Calculations on KTlO (space group C2/m) with HSE06 + SOC yield an undoped electrical conductivity over relaxation time along the best-conducting direction at 900 K of 0.00013 ×10¹⁸ per Ω m s, a second-largest principal value of intrinsic σ/τ at 900 K of 0.00011 ×10¹⁸ per Ω m s and an intrinsic conductivity per relaxation time σ/τ at 900 K along the least conductive axis of 9.8e-05 ×10¹⁸ per Ω m s.
With r²SCAN + SOC, we obtain for BaSrMgP$_{2}$ (space group Cmc2$_{1}$) an intrinsic a-axis conductivity normalised by the relaxation time τ at 900 K of 0.0014 ×10¹⁸ per Ω m s, a σ$_{bb}$/τ at zero doping and T = 900 K of 0.00040 ×10¹⁸ per Ω m s and a relaxation-time-normalized electrical conductivity of the undoped crystal parallel to the c axis at 900 K of 0.00052 ×10¹⁸ per Ω m s.
Calculations on La5GaTe8 (space group I-4) with r²SCAN + SOC (remark: The undoped crystal's own electrons and holes change the coefficient by 10 μV/K or more up to 10¹⁸ per cm³ at 900 K, and the second set's often at heavier doping and lower temperature too. Those values hang on the gap, and on giving electrons and holes the same relaxation time. r2SCAN usually makes a gap too narrow. HSE06 gives these bands a gap of 1.38 eV) yield an undoped electrical conductivity over relaxation time at 600 K of 8.2e-05 ×10¹⁸ per Ω m s and an undoped electrical conductivity over relaxation time at 900 K of 0.0059 ×10¹⁸ per Ω m s.
Calculations on Ba$_{2}$CdAs$_{2}$ (space group Cmc2$_{1}$) with HSE06 + SOC yield an undoped electrical conductivity over relaxation time at 600 K of 0.00013 ×10¹⁸ per Ω m s and an undoped electrical conductivity over relaxation time at 900 K of 0.0066 ×10¹⁸ per Ω m s.
Calculations on strontium niobium oxynitride (space group Ima2) with r²SCAN + SOC (remark: The undoped crystal's own electrons and holes change the coefficient by 10 μV/K or more up to 10¹⁹ per cm³ at 900 K, and the second set's often at heavier doping and lower temperature too. Those values hang on the gap, and on giving electrons and holes the same relaxation time. r2SCAN usually makes a gap too narrow. HSE06 gives these bands a gap of 1.37 eV) yield an intrinsic a-axis conductivity normalised by the relaxation time τ at 600 K of 0.0073 ×10¹⁸ per Ω m s, an intrinsic a-axis conductivity normalised by the relaxation time τ at 900 K of 0.20 ×10¹⁸ per Ω m s, a σ$_{bb}$/τ at zero doping and T = 600 K of 0.0025 ×10¹⁸ per Ω m s, a σ$_{bb}$/τ at zero doping and T = 900 K of 0.069 ×10¹⁸ per Ω m s, a relaxation-time-normalized electrical conductivity of the undoped crystal parallel to the c axis at 600 K of 0.00010 ×10¹⁸ per Ω m s and a relaxation-time-normalized electrical conductivity of the undoped crystal parallel to the c axis at 900 K of 0.0043 ×10¹⁸ per Ω m s.
With r²SCAN + SOC, we obtain for AgPdRhO4 (space group Imma) (remark: The undoped crystal's own electrons and holes change the coefficient by 10 μV/K or more up to 10¹⁸ per cm³ at 300 K, up to 10²⁰ at 600 K and up to 10²¹ at 900 K, and the second set's often at heavier doping and lower temperature too. Those values, of which some even have their sign reversed, hang on the gap, and on giving electrons and holes the same relaxation time. r2SCAN usually makes a gap too narrow. HSE06 gives these bands a gap of 1.21 eV) an intrinsic a-axis conductivity normalised by the relaxation time τ at room temperature of 0.018 ×10¹⁸ per Ω m s, an intrinsic a-axis conductivity normalised by the relaxation time τ at 600 K of 0.70 ×10¹⁸ per Ω m s, an intrinsic a-axis conductivity normalised by the relaxation time τ at 900 K of 3.1 ×10¹⁸ per Ω m s, a σ$_{bb}$/τ at zero doping and T = 300 K of 0.015 ×10¹⁸ per Ω m s, a σ$_{bb}$/τ at zero doping and T = 600 K of 0.70 ×10¹⁸ per Ω m s and a σ$_{bb}$/τ at zero doping and T = 900 K of 3.2 ×10¹⁸ per Ω m s.
With r²SCAN + SOC, we obtain for Ga$_{2}$AlAsTe$_{3}$ (space group Cm) (remark: The undoped crystal's own electrons and holes change the coefficient by 10 μV/K or more up to 10¹⁹ per cm³ at 600 K and up to 10¹⁹ at 900 K, and the second set's often at heavier doping and lower temperature too. Those values, of which some even have their sign reversed, hang on the gap, and on giving electrons and holes the same relaxation time. r2SCAN usually makes a gap too narrow. HSE06 gives these bands a gap of 0.75 eV) an undoped electrical conductivity over relaxation time at room temperature of 0.00061 ×10¹⁸ per Ω m s, an undoped electrical conductivity over relaxation time at 600 K of 0.12 ×10¹⁸ per Ω m s and an undoped electrical conductivity over relaxation time at 900 K of 0.89 ×10¹⁸ per Ω m s.
With r²SCAN + SOC, we obtain for Hg2CdSe2S (space group Cmc21) (remark: The undoped crystal's own electrons and holes change the coefficient by 10 μV/K or more up to 10¹⁹ per cm³ at 300 K, up to 10¹⁹ at 600 K and up to 10²⁰ at 900 K, and the second set's often at heavier doping and lower temperature too. Those values, of which some even have their sign reversed, hang on the gap, and on giving electrons and holes the same relaxation time. r2SCAN usually makes a gap too narrow. HSE06 gives these bands a gap of 0.54 eV) an undoped electrical conductivity over relaxation time at room temperature of 0.18 ×10¹⁸ per Ω m s, an undoped electrical conductivity over relaxation time at 600 K of 0.83 ×10¹⁸ per Ω m s and an undoped electrical conductivity over relaxation time at 900 K of 1.8 ×10¹⁸ per Ω m s.
With HSE06 + SOC, we obtain for SrPtGe$_{3}$ (space group I4mm) an undoped electrical conductivity over relaxation time at room temperature of 470 ×10¹⁸ per Ω m s, an undoped electrical conductivity over relaxation time at 600 K of 470 ×10¹⁸ per Ω m s and an undoped electrical conductivity over relaxation time at 900 K of 470 ×10¹⁸ per Ω m s.
With HSE06 + SOC, we obtain for InTeSe$_{3}$ (space group P2$_{1}$/m) an intrinsic conductivity per relaxation time σ/τ at room temperature along the least conductive axis of 1.0 ×10¹⁸ per Ω m s, an intrinsic conductivity per relaxation time σ/τ at 600 K along the least conductive axis of 2.3 ×10¹⁸ per Ω m s and an intrinsic conductivity per relaxation time σ/τ at 900 K along the least conductive axis of 4.2 ×10¹⁸ per Ω m s.
With HSE06 + SOC, we obtain for ZrSnTe (space group P4/nmm) an intrinsic a-axis conductivity normalised by the relaxation time τ at room temperature of 110 ×10¹⁸ per Ω m s, an intrinsic a-axis conductivity normalised by the relaxation time τ at 600 K of 160 ×10¹⁸ per Ω m s, an intrinsic a-axis conductivity normalised by the relaxation time τ at 900 K of 210 ×10¹⁸ per Ω m s, a relaxation-time-normalized electrical conductivity of the undoped crystal parallel to the c axis at room temperature of 12 ×10¹⁸ per Ω m s, a relaxation-time-normalized electrical conductivity of the undoped crystal parallel to the c axis at 600 K of 15 ×10¹⁸ per Ω m s and a relaxation-time-normalized electrical conductivity of the undoped crystal parallel to the c axis at 900 K of 17 ×10¹⁸ per Ω m s.
With r²SCAN + SOC, we obtain for AgCu(BF$_{4}$)$_{2}$ (space group P$\bar{3}$m1) (remark: The undoped crystal's own electrons and holes change the coefficient by 10 μV/K or more up to 10¹⁹ per cm³ at 600 K and up to 10²⁰ at 900 K, and the second set's often at heavier doping and lower temperature too. Those values, of which some even have their sign reversed, hang on the gap, and on giving electrons and holes the same relaxation time. r2SCAN usually makes a gap too narrow. HSE06 gives these bands a gap of 3.28 eV; The holes are so heavy that they may hop rather than move in bands, which the calculation assumes) an intrinsic a-axis conductivity normalised by the relaxation time τ at 900 K of 0.034 ×10¹⁸ per Ω m s and a relaxation-time-normalized electrical conductivity of the undoped crystal parallel to the c axis at 900 K of 0.033 ×10¹⁸ per Ω m s.
With r²SCAN + SOC, we obtain for PtGeS$_{3}$ (space group C2/m) an undoped electrical conductivity over relaxation time at 900 K of 0.0016 ×10¹⁸ per Ω m s.
With r²SCAN + SOC, we obtain for BiInO$_{2}$ (space group P6$_{3}$/mmc) (remark: The undoped crystal's own electrons and holes change the coefficient by 10 μV/K or more up to 10²¹ per cm³ at 300 K, up to 10²¹ at 600 K and up to 10²¹ at 900 K, and the second set's often at heavier doping and lower temperature too. Those values, of which some even have their sign reversed, hang on the overlap, and on giving electrons and holes the same relaxation time. r2SCAN can close a real gap) an undoped electrical conductivity over relaxation time at room temperature of 650 ×10¹⁸ per Ω m s, an undoped electrical conductivity over relaxation time at 600 K of 640 ×10¹⁸ per Ω m s and an undoped electrical conductivity over relaxation time at 900 K of 640 ×10¹⁸ per Ω m s.
Calculations on Cd$_{2}$Sn$_{2}$As$_{3}$P (space group C2) with r²SCAN + SOC (remark: The undoped crystal's own electrons and holes change the coefficient by 10 μV/K or more up to 10¹⁸ per cm³ at 300 K, up to 10¹⁹ at 600 K and up to 10¹⁹ at 900 K, and the second set's often at heavier doping and lower temperature too. Those values, of which some even have their sign reversed, hang on the gap, and on giving electrons and holes the same relaxation time. r2SCAN usually makes a gap too narrow. HSE06 gives these bands a gap of 0.50 eV) yield an undoped electrical conductivity over relaxation time at room temperature of 0.037 ×10¹⁸ per Ω m s, an undoped electrical conductivity over relaxation time at 600 K of 0.41 ×10¹⁸ per Ω m s and an undoped electrical conductivity over relaxation time at 900 K of 1.1 ×10¹⁸ per Ω m s.
With HSE06 + SOC, we obtain for BiSiTe$_{3}$ (space group R$\bar{3}$) an undoped electrical conductivity over relaxation time at room temperature of 0.00035 ×10¹⁸ per Ω m s, an undoped electrical conductivity over relaxation time at 600 K of 0.048 ×10¹⁸ per Ω m s and an undoped electrical conductivity over relaxation time at 900 K of 0.34 ×10¹⁸ per Ω m s.
Calculations on ordered Ga$_{0.875}$Al$_{0.125}$P (space group F$\bar{4}$3m) with r²SCAN + SOC yield an undoped electrical conductivity over relaxation time at 900 K of 0.00018 ×10¹⁸ per Ω m s.
Calculations on PMCA CZTS with HSE06 + SOC yield an intrinsic a-axis conductivity normalised by the relaxation time τ at 600 K of 0.00043 ×10¹⁸ per Ω m s, an intrinsic a-axis conductivity normalised by the relaxation time τ at 900 K of 0.021 ×10¹⁸ per Ω m s, a relaxation-time-normalized electrical conductivity of the undoped crystal parallel to the c axis at 600 K of 0.00041 ×10¹⁸ per Ω m s and a relaxation-time-normalized electrical conductivity of the undoped crystal parallel to the c axis at 900 K of 0.020 ×10¹⁸ per Ω m s.
Calculations on HfCoP (space group Pnma) with HSE06 + SOC yield an undoped electrical conductivity over relaxation time at room temperature of 18 ×10¹⁸ per Ω m s, an undoped electrical conductivity over relaxation time at 600 K of 23 ×10¹⁸ per Ω m s and an undoped electrical conductivity over relaxation time at 900 K of 30 ×10¹⁸ per Ω m s.
Calculations on Y2ScN3 (space group P-3m1) with r²SCAN + SOC (remark: The undoped crystal's own electrons and holes change the coefficient by 10 μV/K or more up to 10¹⁹ per cm³ at 600 K and up to 10¹⁹ at 900 K, and the second set's often at heavier doping and lower temperature too. Those values, of which some even have their sign reversed, hang on the gap, and on giving electrons and holes the same relaxation time. r2SCAN usually makes a gap too narrow. HSE06 gives these bands a gap of 0.98 eV) yield an intrinsic a-axis conductivity normalised by the relaxation time τ at room temperature of 0.00039 ×10¹⁸ per Ω m s, an intrinsic a-axis conductivity normalised by the relaxation time τ at 600 K of 0.10 ×10¹⁸ per Ω m s, an intrinsic a-axis conductivity normalised by the relaxation time τ at 900 K of 0.84 ×10¹⁸ per Ω m s, a relaxation-time-normalized electrical conductivity of the undoped crystal parallel to the c axis at room temperature of 0.00041 ×10¹⁸ per Ω m s, a relaxation-time-normalized electrical conductivity of the undoped crystal parallel to the c axis at 600 K of 0.10 ×10¹⁸ per Ω m s and a relaxation-time-normalized electrical conductivity of the undoped crystal parallel to the c axis at 900 K of 0.84 ×10¹⁸ per Ω m s.
Calculations on CsSnSe$_{3}$ (space group P$\bar{1}$) with r²SCAN + SOC (remark: The undoped crystal's own electrons and holes change the coefficient by 10 μV/K or more up to 10¹⁸ per cm³ at 900 K, and the second set's often at heavier doping and lower temperature too. Those values hang on the gap, and on giving electrons and holes the same relaxation time. r2SCAN usually makes a gap too narrow. HSE06 gives these bands a gap of 1.89 eV) yield an undoped electrical conductivity over relaxation time at 900 K of 0.0022 ×10¹⁸ per Ω m s.
Calculations on ordered Bi$_{2}$Te$_{1.5}$S$_{1.5}$ (space group R3m) with r²SCAN + SOC (remark: The undoped crystal's own electrons and holes change the coefficient by 10 μV/K or more up to 10¹⁹ per cm³ at 300 K, up to 10²⁰ at 600 K and up to 10²⁰ at 900 K, and the second set's often at heavier doping and lower temperature too. Those values, of which some even have their sign reversed, hang on the gap, and on giving electrons and holes the same relaxation time. r2SCAN usually makes a gap too narrow. HSE06 gives these bands a gap of 0.03 eV) yield an undoped electrical conductivity over relaxation time at room temperature of 0.73 ×10¹⁸ per Ω m s, an undoped electrical conductivity over relaxation time at 600 K of 1.9 ×10¹⁸ per Ω m s and an undoped electrical conductivity over relaxation time at 900 K of 3.2 ×10¹⁸ per Ω m s.
With r²SCAN + SOC, we obtain for LaMoN3 (space group R3c) (remark: The undoped crystal's own electrons and holes change the coefficient by 10 μV/K or more up to 10¹⁸ per cm³ at 900 K, and the second set's often at heavier doping and lower temperature too. Those values hang on the gap, and on giving electrons and holes the same relaxation time. r2SCAN usually makes a gap too narrow. HSE06 gives these bands a gap of 1.91 eV) an intrinsic a-axis conductivity normalised by the relaxation time τ at 900 K of 0.0050 ×10¹⁸ per Ω m s and a relaxation-time-normalized electrical conductivity of the undoped crystal parallel to the c axis at 900 K of 0.0058 ×10¹⁸ per Ω m s.
With r²SCAN + SOC, we obtain for BaSb$_{3}$ (space group C2/m) (remark: The undoped crystal's own electrons and holes change the coefficient by 10 μV/K or more up to 10²⁰ per cm³ at 300 K, up to 10²⁰ at 600 K and up to 10²¹ at 900 K, and the second set's often at heavier doping and lower temperature too. Those values, of which some even have their sign reversed, hang on the overlap, and on giving electrons and holes the same relaxation time. r2SCAN can close a real gap. HSE06 gives these bands no gap) an intrinsic conductivity per relaxation time σ/τ at room temperature along the least conductive axis of 17 ×10¹⁸ per Ω m s, an intrinsic conductivity per relaxation time σ/τ at 600 K along the least conductive axis of 19 ×10¹⁸ per Ω m s and an intrinsic conductivity per relaxation time σ/τ at 900 K along the least conductive axis of 21 ×10¹⁸ per Ω m s.